Computed values

We ran r2SCAN meta-GGA on Al$_{31}$Ge$_{16}$AsTe$_{16}$ (P2) and found that its conventional cell volume (Z = 1) is 1718 Å³.
When SnFe (P4/mmm) is calculated with r2SCAN meta-GGA, the unit-cell volume is 33.10 Å³ and the number of atoms in the cell is 2.
When Al$_2$In$_2$P$_3$Sb (Cm) is calculated with SevenNet-l3i5 (machine-learned potential), the volume of the unit cell is 411.9 Å³, the number of formula units Z is 2 and the volume per atom is 25.74 Å³.
When ordered Sr$_2$AlTa$_{0.5}$Nb$_{0.5}$O$_6$ (P4/mmm) is calculated with HSE06 hybrid DFT, the cell volume V is 235.0 Å³ and the number of atoms in the cell is 20.
We ran HSE03 on PtBaTl$_2$O$_4$ (I$\bar{4}$m2) and found that its volume of the unit cell (Z = 2) is 285.7 Å³ and its volume per atom is 17.86 Å³.
When BiLi$_3$ (P6$_3$/m) is calculated with r2SCAN meta-GGA, the conventional cell volume is 217.3 Å³ and the number of atoms in the cell is 8.
We ran SevenNet-l3i5 (machine-learned potential) on NbTiSn$_2$Ba$_4$O$_{12}$ (I4/mmm) and found that its unit cell volume is 575.3 Å³ and its number of formula units Z is 2.
We ran r2SCAN+U on Fe$_6$O$_5$F$_7$ (C2) and found that its conventional cell volume (Z = 2) is 403.6 Å³ and its volume per atom is 11.21 Å³.
When Al$_2$ZnO$_4$ spinel (Fd$\bar{3}$m) is calculated with DFT-LDA, the volume of the unit cell is 515.2 Å³ and the number of atoms in the cell is 56.
We ran r2SCAN meta-GGA on GeAs (R$\bar{3}$) and found that its volume of the conventional unit cell (hexagonal axes) is 6779 Å³ and its number of atoms in the cell is 180.
We ran optPBE-vdW on Mo$_3$Si$_4$ (I4/mmm) and found that its volume of the conventional unit cell is 197.5 Å³ and its number of formula units Z is 2.
We ran DFT (PBEsol) on CuRuBaGe$_2$ (I$\bar{4}$m2) and found that its unit-cell volume is 204.7 Å³ and its number of atoms in the cell is 10.
We ran r2SCAN+rVV10 on SnSe2 (R-3m) and found that its unit cell volume (hexagonal axes) is 241.0 Å³, its number of atoms in the cell is 9 and its volume per atom is 26.78 Å³.
We ran r2SCAN+rVV10 on Rb$_2$Te$_2$Se$_3$ (C2/m) and found that its unit cell volume (Z = 2) is 501.3 Å³.
We ran PBEsol+D3(BJ) on cubic BAs (F-43m) and found that its unit cell volume (Z = 4) is 108.8 Å³.
When Zr$_7$C$_3$N$_4$ (C2/m) is calculated with MACE-MPA-0 (machine-learned potential), the cell volume is 351.2 Å³ and the number of atoms in the cell is 28.